Calculated properties

formula & space group & case & theory & remark & result \\
\hline
tetragonal CrAlBiO6 & P42nm & 300 K & r2SCAN & - & frequency below which phonons contribute 50% of κL in 100 nm grains 95 1/cm; frequency below which phonons contribute 90% of κL in 100 nm grains 293 1/cm \\
B2AsP & P-4m2 & As on B's site & r²SCAN with HSE06 band edges & - & ZPL energy for electron capture by the +2 charge state 0.96 eV; Franck–Condon relaxation energy on electron trapping by the +2 charge state 0.19 eV; average phonon energy for electron capture in charge state +2 46 meV; lower limit of the Huang-Rhys parameter for electron capture at q = +2 4.2; classical CC-diagram barrier to nonradiative electron trapping by a defect of charge +2 0.78 eV; luminescence peak if a centre of charge +2 captures an electron radiatively 0.77 eV \\
monoclinic NpCeSr2N4 & P2/m & - & r2SCAN & - & energy above the ground-state hull 0.0 meV atom⁻¹; energy of cohesion 5.28 eV/atom; D_calc 7.45 g/cm3; spin-orbit-corrected formation energy per atom -1.400 eV/atom \\
cubic Y6LaSe8 & Fm-3m & - & r²SCAN+rVV10 & - & plasma frequency 4.03 eV; Fermi-surface rms average of vF 6.51 ×10⁵ m/s; ρ0 × λ 20.9 ×10⁻¹⁶ Ω m² \\
hexagonal SnZnCd & P63mc & - & PET-MAD-S 1.6 (machine-learned potential) & - & arithmetic mean of the Voigt and Reuss shear moduli 12.94 GPa; Hill Young's modulus EH 35.95 GPa; C11 76.69 GPa; C12 55.51 GPa; C13 37.57 GPa; C33 73.24 GPa \\
rhombohedral DyKS2 & R-3m & N dopant on a S site, under the most favorable growth conditions for the defect & r²SCAN+rVV10 with HSE06 band edges & - & defect formation energy with EF halfway between the VBM and CBM 1.53 eV \\
ZrPdIn2 & - & (001) film, about 10 Å thick (on the ordered crystal's own axes), with Al for the outermost In & r2SCAN & - & density of states within about 0.2 eV of the Fermi energy 0.596 states/eV per atom \\
Sc2O3 & R-3c & - & r²SCAN+rVV10 & - & magnetic moment 0.00 μB per atom \\
BaV2As2 & I4/mmm & - & r2SCAN & - & imaginary part of the interband dielectric function at 0.5 eV 16; imaginary part of the interband dielectric function at 0.75 eV 13; imaginary part of the interband dielectric function at 1 eV 13; imaginary part of the interband dielectric function at 1.25 eV 10; imaginary part of the interband dielectric function at 1.5 eV 9.7; imaginary part of the interband dielectric function at 2 eV 6.3 \\
LuAuTe2 & R-3m & - & r²SCAN+SOC & - & cell volume per atom 27.7 Å3/atom \\
K3La3ZrO8 & R-3m & - & r2SCAN & - & cell volume per atom 18.7 Å3/atom \\
orthorhombic Pt2PdSrO6 & Cmmm & - & r2SCAN & - & B/G 3.10; longitudinal sound velocity 5.51 km s⁻¹; shear-wave speed cs 2.61 km s⁻¹; average sound velocity 2.94 km s⁻¹; θD 379 K; minimum lattice contribution to the thermal conductivity 1.1 W/m-K \\
orthorhombic Si2ON2 & Cmc21 & La dopant on a Si site, under the most favorable growth conditions for the defect & r²SCAN with HSE06 band edges & further charges may be stable & defect formation energy with EF halfway between the VBM and CBM 5.05 eV \\
Sb2TeS2 & R3m & electrons & r²SCAN + SOC & The undoped crystal's own electrons and holes change the coefficient by 10 μV/K or more up to 10¹⁸ per cm³ at 600 K and up to 10¹⁹ at 900 K, and the second set's often at heavier doping and lower temperature too. Those values, of which some even have their sign reversed, hang on the gap, and on giving electrons and holes the same relaxation time. r2SCAN usually makes a gap too narrow. HSE06 gives these bands a gap of 0.70 eV & 600 K Seebeck coefficient when doped to 1e+18 carriers per cubic centimeter -306 μV/K; 600 K Seebeck coefficient when doped to 1e+19 carriers per cubic centimeter -305 μV/K; 600 K Seebeck coefficient when doped to 1e+20 carriers per cubic centimeter -133 μV/K; 600 K Seebeck coefficient when doped to 1e+21 carriers per cubic centimeter -78 μV/K \\
tetragonal BiInAu4Sb2 & I4/mmm & As dopant on a Bi site, substituted fraction x = 1/4 & r2SCAN & - & substitution energy E_sub 0.23 eV \\
tetragonal Pd4NiSc5 (110) surface & P4/mmm & terminated by Pd4NiSc5 over Pd4NiSc5 & r2SCAN & - & half the trace of the surface stress tensor (tensile positive) 1.6 N/m \\
tetragonal Zr5Si2Sb & I4/mcm & - & r2SCAN & - & density of states at the Fermi level with spin-orbit coupling 0.82 per eV per atom \\
Mg2AlIn3Te8 & C2 & - & r2SCAN & - & harmonic mean of the directional hole effective masses 0.522 m_e; ΔE_mix vs. Ama2 MgAl2Te4 and Ama2 MgIn2Te4 1.407 meV atom⁻¹ \\
Pt9InAl2 & P4/mmm & - & r2SCAN & - & unscreened intraband plasma energy 4.34 eV; minimum unscreened plasma energy over polarizations 3.71 eV; ħω of the lowest plasmon 20.86 eV; solar absorptance αs (opaque) 40 %; visible light transmittance of a 10 nm film 11 %; hyperbolic spectral bandwidth Δ(ħω) 0.00 eV \\
trigonal GaCrVN & P-3m1 & - & r2SCAN & - & shear modulus G 106 GPa; Young's modulus 258 GPa; Poisson's ratio σ 0.21; D_calc 6.60 g/cm3; bulk modulus of elasticity 148 GPa; elastic anisotropy index Aᵁ 0.08 \\
C6H12N2O8 & P21/c & - & r²SCAN+rVV10 & - & energy above the ground-state hull 108 meV atom⁻¹; energy of cohesion 4.58 eV/atom; D_calc 1.59 g/cm3 \\
orthorhombic In5La & Cmmm & - & r2SCAN & - & cell volume per atom 26.7 Å3/atom \\
Ba4GaBi4 & P42/nmc & - & r²SCAN+rVV10 & - & cell volume per atom 41.1 Å3/atom \\
triclinic As2Se2Cl & P-1 & - & r²SCAN+rVV10 & - & effective mass of electrons 0.82 m_e \\